Calculated properties

We ran DFT (r2SCAN) on tetragonal Sc5Ru4Pd (P4/mmm) and found that its electron phonon coupling lambda is 0.23, its three lowest branches share of lambda is 14 %, its superconducting temperature is 0.00 K, its superconducting temperature anisotropic is 0.00 K, its Sommerfeld coefficient with phonon enhancement is 15 mJ/(K² mol of formula units) and its states of both spins at Fermi level is 0.54 per eV per atom. We ran DFT-PBEsol on tetragonal CoPt5 (P4/mmm) and found that its electron phonon coupling lambda (carriers by spin, minority) is 0.62 and its transport electron phonon coupling (carriers by spin, minority) is 0.65.